First-principles data

At the HSE level, CsInBr3 in P-1 shows a cell volume of 456.1 Å³, a number of atoms in the cell of 10 and a volume per atom of 45.61 Å³.
At the PBE+rVV10L level, SnH in P4_2/mmc shows a volume of the conventional unit cell (Z = 2) of 66.03 Å³ and a volume per atom of 16.51 Å³.
At the GGA-PBEsol level, HfTi4MoSi4 in P4/m shows a volume of the conventional unit cell (10 atoms) of 150.4 Å³.
According to r²SCAN, V4P3 in Cmcm has a unit cell volume of 740.3 Å³ and a number of atoms in the cell of 56.
At the HISS level, K2PdF3Cl in Amm2 shows a volume of the conventional unit cell (Z = 2) of 286.6 Å³ and a volume per atom of 20.47 Å³.
At the GGA-PBEsol level, copper gallium sulfide (CuGaS2) in R-3m shows a unit-cell volume (hexagonal axes, 12 atoms) of 227.4 Å³ and a volume per atom of 18.95 Å³.
At the r2SCAN+SOC level, LaAl3 in Pmmn shows a unit cell volume (Z = 2) of 177.6 Å³.
At the GGA-PBE level, sodium hydroxide (NaOH) in Pnma shows a volume of the conventional unit cell of 152.0 Å³ and a number of atoms in the cell of 12.
According to GGA-PBE, tetragonal Ba122 (remark: doubtful) has a volume of the unit cell of 199.7 Å³ and a number of atoms in the cell of 10.
According to r²SCAN, LuPtAs in P6_3/mmc has a cell volume (Z = 4) of 231.2 Å³.
According to GGA-PBEsol, LiLaPtSn in F-43m has a unit cell volume (Z = 4) of 325.7 Å³ and a volume per atom of 20.35 Å³.
According to r²SCAN, KIrPtGe2 in I-4m2 has a unit cell volume (Z = 2) of 223.3 Å³.
According to LDA, MgCd3Se2Te2 in Cmm2 has a volume of the conventional unit cell (16 atoms) of 470.1 Å³.
According to r²SCAN, Cu4I3Br in Pm has a unit cell volume of 213.5 Å³ and a number of formula units Z of 1.
According to r²SCAN, TiCoAl in I4mm has a unit-cell volume of 80.42 Å³, a number of atoms in the cell of 6 and a volume per atom of 13.40 Å³.
According to GGA-PBEsol, TaTiIr4 in F-43m has a volume of the unit cell of 375.0 Å³, a number of atoms in the cell of 24 and a volume per atom of 15.62 Å³.